Simulation summary

[r²SCAN] O₂₄P₆Sn₃W in R3, No. 146: heat capacity at constant volume (50 K) = 85 J/(mol K), heat capacity at constant volume (100 K) = 218 J/(mol K), heat capacity at constant volume (200 K) = 418 J/(mol K), heat capacity at constant volume (298 K) = 544 J/(mol K), heat capacity at constant volume (600 K) = 724 J/(mol K), heat capacity at constant volume (1000 K) = 796 J/(mol K)